orthorhombic ZnCd₂Te₂Se in Cmc2₁ | r2SCAN+rVV10 | excess energy of the non-polar reference phase over the polar crystal 153 meV per atom